Computed values

compound  space group  functional  Sommerfeld coefficient γ [mJ/(mol K²)]
ReNiSn  F-43m  PBEsol+DMFT  18.819
CoZnSn  Amm2  PBEsol+DMFT  5.850